Calculated properties

DFT (r2SCAN) predicts that Pt5PdNi6 (Immm) has a Ni 3d partial density of states at the Fermi level per eV per Ni atom of 1.38, a Pd 4d partial density of states at the Fermi level per eV per Pd atom of 0.51 and a Pt 5d partial density of states at the Fermi level per eV per Pt atom of 0.54.